Calculations on NaUF6 [R-3] with SevenNet-0 (machine-learned potential) yield a V/N of 16.6 A^3/atom.
Calculations on CaZnAsF [P4/nmm] with r²SCAN yield a m*_DOS (electrons) of 0.38 mₑ, an effective conduction band density of states (300 K) of 5.8e+18 cm⁻³, an energy offset of the second conduction band from the first of 0.35 eV, an effective mass (holes) of 0.46 mₑ, a valence band DOS mass of 4.8 mₑ and an effective density of states for holes at T = 300 K of 2.6e+20 cm⁻³.
Calculations on hole transport in AgInSeS [Cc] with r²SCAN with spin–orbit coupling (remark: The undoped crystal's own electrons and holes change the coefficient by 10 μV/K or more up to 10¹⁹ per cm³ at 900 K, and the second set's often at heavier doping and lower temperature too. Those values, of which some even have their sign reversed, hang on the gap, and on giving electrons and holes the same relaxation time. r2SCAN usually makes a gap too narrow. HSE06 gives these bands a gap of 1.22 eV) yield a (S²σ/τ)_max at T = 300 K subject to abs(S) ≥ 100 μV/K of 8.8 ×10¹⁰ W/(m K² s).
With r²SCAN, we obtain for Y4Ni3Pt [Pm] a real permittivity ε′ at 633 nm of -2.6 and an optical dielectric constant (imaginary part, 633 nm) of 20.